Computed values

[DFT-r2SCAN] tetragonal MgHfZr6 (P4/mmm): elastic constant C11 = 117 GPa, elastic constant C12 = 76.2 GPa, elastic constant C13 = 67.3 GPa, elastic constant C33 = 118 GPa, elastic constant C44 = 51.6 GPa, elastic constant C66 = 63.3 GPa
[r²SCAN+rVV10] triclinic C7H11NO5 (P-1): elastic constant C11 = 28.0 GPa, elastic constant C12 = 13.6 GPa, elastic constant C13 = 14.4 GPa, elastic constant C22 = 25.3 GPa, elastic constant C23 = 16.7 GPa, elastic constant C33 = 41.8 GPa
[DFT-r2SCAN] hexagonal Hf4GaSnC2 (P-6m2): elastic constant C11 = 295 GPa, elastic constant C12 = 75.6 GPa, elastic constant C13 = 83.6 GPa, elastic constant C33 = 277 GPa, elastic constant C44 = 106 GPa
[DFT-r2SCAN] tetragonal SmCr4Al8 (I4/mmm): elastic constant C11 = 232 GPa, elastic constant C12 = 28.9 GPa, elastic constant C13 = 41.4 GPa, elastic constant C33 = 187 GPa, elastic constant C44 = 88.4 GPa, elastic constant C66 = 73.7 GPa
[r²SCAN+rVV10] monoclinic Ba5Sb2P (C2/c): elastic constant C44 = 17.1 GPa, elastic constant C55 = 16.4 GPa, elastic constant C66 = 12.5 GPa, elastic constant C15 = 2.5 GPa, elastic constant C25 = -5.3 GPa, elastic constant C35 = 3.6 GPa
[r²SCAN+U] orthorhombic Sr3LaCr2O8 (Amm2): elastic constant C11 = 280 GPa, elastic constant C12 = 95.3 GPa, elastic constant C13 = 88.1 GPa, elastic constant C22 = 273 GPa, elastic constant C23 = 85.1 GPa, elastic constant C33 = 271 GPa
[r²SCAN+U+rVV10] triclinic C7H13FeNO9 (P-1): elastic constant C11 = 27.9 GPa, elastic constant C12 = 17.3 GPa, elastic constant C13 = 22.1 GPa, elastic constant C22 = 65.5 GPa, elastic constant C23 = 27.4 GPa, elastic constant C33 = 47.2 GPa
[r²SCAN+rVV10] orthorhombic SrPdBi3 (Pmn21): elastic constant C11 = 76.0 GPa, elastic constant C12 = 48.9 GPa, elastic constant C13 = 45.6 GPa, elastic constant C22 = 68.6 GPa, elastic constant C23 = 45.9 GPa, elastic constant C33 = 85.7 GPa
[DFT-r2SCAN] tetragonal Sc3Ag4 (I4/mmm): elastic constant C11 = 115 GPa, elastic constant C12 = 79.3 GPa, elastic constant C13 = 66.3 GPa, elastic constant C33 = 137 GPa, elastic constant C44 = 51.3 GPa, elastic constant C66 = 74.7 GPa
[r²SCAN and HSE06] monoclinic Cu2VO3(PO4) (Cm): elastic constant C11 = 56.2 GPa, elastic constant C12 = 29.9 GPa, elastic constant C13 = 53.1 GPa, elastic constant C22 = 212 GPa, elastic constant C23 = 93.0 GPa, elastic constant C33 = 167 GPa
[DFT-r2SCAN] hexagonal LaNi6Ge4 (P-6m2): elastic constant C11 = 229 GPa, elastic constant C12 = 131 GPa, elastic constant C13 = 108 GPa, elastic constant C33 = 244 GPa, elastic constant C44 = 60.0 GPa
[DFT-r2SCAN] ZrFeCoGe2 (I-4m2): elastic constant C11 = 220 GPa, elastic constant C12 = 111 GPa, elastic constant C13 = 107 GPa, elastic constant C33 = 230 GPa, elastic constant C44 = 43.0 GPa, elastic constant C66 = 84.4 GPa
[DFT-r2SCAN] orthorhombic UMoB4 (Cmmm): elastic constant C11 = 551 GPa, elastic constant C12 = 46.1 GPa, elastic constant C13 = 137 GPa, elastic constant C22 = 496 GPa, elastic constant C23 = 138 GPa, elastic constant C33 = 402 GPa
[DFT-r2SCAN] SrMnGe2 (P21/m): elastic constant C44 = 42.1 GPa, elastic constant C55 = 27.4 GPa, elastic constant C66 = 21.0 GPa, elastic constant C15 = -8.5 GPa, elastic constant C25 = 15.4 GPa, elastic constant C35 = -1.1 GPa
[DFT-r2SCAN] tetragonal AgPbSeF (P4/nmm): elastic constant C11 = 102 GPa, elastic constant C12 = 48.6 GPa, elastic constant C13 = 49.6 GPa, elastic constant C33 = 74.0 GPa, elastic constant C44 = 23.2 GPa, elastic constant C66 = 25.5 GPa
[DFT-r2SCAN] orthorhombic CaLaPd2Al4 (Amm2): elastic constant C44 = 20.0 GPa, elastic constant C55 = 33.1 GPa, elastic constant C66 = 67.1 GPa
[DFT-r2SCAN] tetragonal Sr2RuPdN (P4/mmm) (remark: elastically unstable): elastic constant C11 = 112 GPa, elastic constant C12 = 20.8 GPa, elastic constant C13 = 42.4 GPa, elastic constant C33 = 339 GPa, elastic constant C44 = 23.0 GPa, elastic constant C66 = -4.6 GPa
[DFT-r2SCAN] tetragonal Mg2Rh2Ga (P4/mbm): elastic constant C11 = 209 GPa, elastic constant C12 = 137 GPa, elastic constant C13 = 64.9 GPa, elastic constant C33 = 149 GPa, elastic constant C44 = 45.5 GPa, elastic constant C66 = 81.7 GPa
[DFT-r2SCAN] tetragonal LaVSi (P4/nmm): elastic constant C11 = 99.9 GPa, elastic constant C12 = 73.3 GPa, elastic constant C13 = 34.6 GPa, elastic constant C33 = 52.9 GPa, elastic constant C44 = 37.2 GPa, elastic constant C66 = 59.3 GPa
[DFT-r2SCAN] monoclinic Al2Ge2O7 (C2/c): elastic constant C46 = -1.3 GPa
[DFT-r2SCAN] tetragonal WNiPt6 (I4/mmm): elastic constant C11 = 358 GPa, elastic constant C12 = 237 GPa, elastic constant C13 = 222 GPa, elastic constant C33 = 365 GPa, elastic constant C44 = 81.1 GPa, elastic constant C66 = 144 GPa
[DFT-r2SCAN] η-carbide Mo3Ni3C: elastic constant C11 = 447 GPa, elastic constant C12 = 203 GPa, elastic constant C44 = 121 GPa
[DFT-r2SCAN] tetragonal Ti4WRu5 (P4/mmm): elastic constant C11 = 443 GPa, elastic constant C12 = 129 GPa, elastic constant C13 = 171 GPa, elastic constant C33 = 410 GPa, elastic constant C44 = 107 GPa, elastic constant C66 = 103 GPa
[DFT-r2SCAN] orthorhombic KNaNbOF5 (Pna21): elastic constant C44 = 18.0 GPa, elastic constant C55 = 10.3 GPa, elastic constant C66 = 21.5 GPa